DFT-r2SCAN gives Nb2Mo (space group I4/mmm) an interband ε2 (0.5 eV) of 46, an interband ε2 (0.75 eV) of 32, an interband ε2 (1 eV) of 49, an interband ε2 (1.25 eV) of 34, an interband ε2 (1.5 eV) of 26 and an interband ε2 (2 eV) of 26.
DFT-r2SCAN predicts that La6PdAg (space group I4/mmm) (remark: metallic, and in good metals electrons carry most of the heat) has a bulk over shear modulus of 2.23, a longitudinal sound speed of 2.87 km/s, a transverse sound speed of 1.52 km/s, a mean sound speed of 1.70 km/s, a Debye temperature of 159 K and a minimum lattice thermal conductivity of 0.33 W/(m K).
DFT-r2SCAN gives Al in place of Si at the interface of TiSi(001) on Si(111) (0.49×10¹⁴ per cm²) (remark: a nearly equal site gives another shift; an idealized interface; this method failed its lab check) a shift of the electron barrier (doped less clean) of 0.10 eV.
r²SCAN with HSE06 band edges predicts that F at the O position (F_O) in Ba3SrZn2W2O12 (space group R3m) (site 9b at 0.17 0.83 0.58) (remark: further charges may be stable) has a transition level above valence band (+1/0) of 3.67 eV and a transition level below conduction band (+1/0) of 0.82 eV.
r²SCAN+U gives CsRb2MoF6 (space group P21/c) an electrons per atom (filled shells, F 2p) of 5.7 and a band centre from the valence band top (filled shells, F 2p) of -3.98 eV.
HSE12+SOC gives InGa3PSb3 (space group P3m1) (+2% uniaxial strain along [0001], other dimensions held) a calculated band gap of 0.3 eV.
r²SCAN+U shifted to the HSE06 gap gives NiVO4 (space group Imma) a refractive index at long wavelengths of 2.66, an electronic permittivity of 7.10, a refractive index at 589 nm of 2.99, a birefringence at long wavelengths of 0.657, a birefringence at 589 nm of 0.901 and an onset of direct absorption at 1 per μm of 2.40 eV.
DFT-HSE06 gives neutral La on the Pd site (La_Pd) (5-fold site) in La2Pd3AlSi4 (space group P-4m2) (30-atom cell) a density of states within about 0.4 eV of the Fermi level of 0.322 states/eV per atom.
DFT-HSE06 gives Al4SiC4 (space group Pnma) (temperature: 300) a mean lattice thermal conductivity with one isotope of each element at 300 K by the Boltzmann equation in HSE06 of 21.28 W/(m K), a share of the heat-carrying phonons' scattering that is by four-phonon collisions at 300 K by the Boltzmann equation in HSE06 of 4.6 % and a free path beyond which half of the heat is carried at 300 K by the Boltzmann equation in HSE06 of 74.5 nm.
r²SCAN+rVV10 gives PdAu2Bi2Sb2 (space group C2/m) a colour CIELAB (L*) of 84, a colour CIELAB (a*) of 0.00, a colour CIELAB (b*) of 1 and a colour CIELAB (C*) of 1.
r²SCAN+rVV10 gives a neutral Au vacancy in AuPS4 (space group P-1) (site 1h at 0.5 0.5 0.5, Au-rich) a unrelaxed formation energy of 3.20 eV and a change of net moment of 1 μB.
rVV10 gives MoSe2 (space group P-6m2) a lowest optical phonon at the zone centre (negative if imaginary) of 153.9 cm⁻¹.
DFT-r2SCAN gives the InP3–ZnO(10-10) interface an interface energy of 1.03 J/m².
HLE17 predicts that CdCN2 (space group R-3m) has a calculated band gap of 3.1 eV.
DFT-r2SCAN gives Zr4AuGaC2 (space group P-6m2) a colour CIELAB (L*) of 71, a colour CIELAB (a*) of 6, a colour CIELAB (b*) of -2 and a colour CIELAB (C*) of 7.
rev-vdW-DF2 gives Zr3Si2 (space group P4/mbm) a volume of 19 Å³/atom.
DFT-r2SCAN predicts that Ba2WO5 (space group P4mm) has a density of 6.27 g/cm³, an energy above competing phases of 95 meV/atom and a cohesive energy of 6.14 eV/atom.
DFT-r2SCAN predicts that CuPdSe2 (space group Pmna) has an elastic constant (C11) of 186 GPa, an elastic constant (C12) of 68.1 GPa, an elastic constant (C13) of 73.2 GPa, an elastic constant (C22) of 71.2 GPa, an elastic constant (C23) of 70.9 GPa and an elastic constant (C33) of 84.5 GPa.
r²SCAN+rVV10 predicts that BaAgAs2 (space group Cmcm) has a volume of 25 Å³/atom.
DFT (LDA) gives KLiMgSe2 (space group I-4m2) a calculated band gap of 2.2 eV.
r²SCAN+rVV10 gives Tl3LaSm2Te6 (space group C2/m) a volume of 36 Å³/atom.
DFT-r2SCAN predicts that Nb2Mn3Sn (space group R-3m) has a net magnetic moment of 0.9 μB/atom.
r²SCAN + SOC predicts that Na2LiCuTe2 (space group Ibam) has a valence split off energy of 0.50 eV, a valence spin splitting of 0.00 meV, a valence spin splitting coefficient α of 0.00 eV Å, a conduction spin splitting of 0.00 meV and a conduction spin splitting coefficient α of 0.00 eV Å.
r²SCAN+rVV10 gives Y4PTe3 (space group I4/mmm) a wavelength (dip in reflectance) of 580 nm and a reflectance (dip in reflectance) of 13 %.